Calculated properties

crystal	space group	functional	remark	result
ordered Sn0.2Ge0.7Si0.1	Cm	DFT (r2SCAN)	-	unit cell volume (20 atoms) 494.8 Å³
MnO4Pb2	P-421c	B3LYP	-	unit cell volume 900.5 Å³; number of formula units Z 8
MgZn4S5	R3m	DFT (LDA)	-	unit cell volume (hexagonal axes, 30 atoms) 578.1 Å³
ordered Hf0.5Zr0.5O2	P21/m	DFT-PBEsol	-	unit cell volume 131.9 Å³; number of atoms in the cell 12
Cd3Pu	Pm-3m	hybrid DFT (HSE06)	not the ground state; doubtful: the cells may be in different spin or electronic states, so their differences needn't come from the stated change	unit cell volume 105.8 Å³; number of formula units Z 1; volume per atom 26.46 Å³
CuGaScY	F-43m	DFT (r2SCAN)	-	unit cell volume 319.0 Å³; number of atoms in the cell 16; volume per atom 19.94 Å³
Al3LaPd4	R-3m	DFT (r2SCAN)	-	unit cell volume (hexagonal axes, 24 atoms) 425.0 Å³
NbO8Sc2Ta	Pnc2	MACE-MPA-0 (machine-learned potential)	-	unit cell volume 285.3 Å³; number of formula units Z 2; volume per atom 11.89 Å³
TaW	Pm-3m	PET-OMat-S (machine-learned potential)	-	unit cell volume 34.16 Å³; number of atoms in the cell 2; volume per atom 17.08 Å³
AsCuZn2	Fm-3m	DFT (LDA)	-	unit cell volume (16 atoms) 230.9 Å³
Cd6SSe5	P3m1	PBE+D4	-	unit cell volume (12 atoms) 341.4 Å³; volume per atom 28.45 Å³
Ti5Zr	P-62m	DFT (r2SCAN)	-	unit cell volume (Z = 1) 110.1 Å³
Bi2MgTe4	R-3m	r²SCAN+rVV10	-	unit cell volume (hexagonal axes, Z = 3) 684.2 Å³
AlBaPdSi2	I4mm	DFT-PBEsol	-	unit cell volume 201.4 Å³; number of formula units Z 2
zirconium silicate	P21	MACE-MPA-0 (machine-learned potential)	-	unit cell volume (12 atoms) 215.2 Å³
AlSbSe3	R3m	DFT (LDA)	-	unit cell volume (hexagonal axes, 15 atoms) 344.1 Å³
CSiTh2	P63/mmc	DFT (r2SCAN)	-	unit cell volume (8 atoms) 186.1 Å³
CaAl4Ti5N10	P3m1	DFT (r2SCAN)	-	unit cell volume (Z = 1) 205.2 Å³
ordered Sb2S1.5Te1.5	Cm	PET-OMat-S+D3(BJ) (machine-learned potential)	-	unit cell volume (20 atoms) 554.9 Å³; volume per atom 27.74 Å³
TiTa2W2C5	Imm2	DFT (r2SCAN)	-	unit cell volume 212.9 Å³; number of formula units Z 2; volume per atom 10.64 Å³
AgBaCa2	P4/mmm	DFT (r2SCAN)	-	unit cell volume 151.4 Å³; number of formula units Z 1
cubic lead zirconate	-	DFT-PBE	-	unit cell volume (Z = 1) 73.05 Å³; volume per atom 14.61 Å³
molybdenum mononitride	P63/mmc	PET-OMat-S (machine-learned potential)	-	unit cell volume (Z = 4) 80.74 Å³; volume per atom 10.09 Å³
GaRh2Sr3	Pnma	DFT (r2SCAN)	-	unit cell volume (Z = 4) 664.8 Å³
D024 Pt3Ti	-	DFT (r2SCAN)	-	unit cell volume (16 atoms) 241.1 Å³
As2In3P	Imm2	DFT-PBE	-	unit cell volume (Z = 2) 339.8 Å³
PdRh3	Pm-3m	DFT-PBEsol	-	unit cell volume (Z = 1) 55.02 Å³; volume per atom 13.75 Å³
Mn3Pb6Sr	Cmcm	DFT-PBE	-	unit cell volume 1070 Å³; number of formula units Z 4
C2Cl4N3P	Cmcm	PET-MAD-S 1.6+D3(BJ) (machine-learned potential)	-	unit cell volume 772.7 Å³; number of atoms in the cell 40; volume per atom 19.32 Å³
lithium osmate	Pnnm	DFT (r2SCAN)	-	unit cell volume 195.4 Å³; number of formula units Z 4
Cu4Ti3Zn	P4/mmm	DFT (r2SCAN)	-	unit cell volume 110.3 Å³; number of atoms in the cell 8; volume per atom 13.79 Å³
Pt12Pd2Au	C2/m	EAM (force field)	-	unit cell volume 453.2 Å³; number of formula units Z 2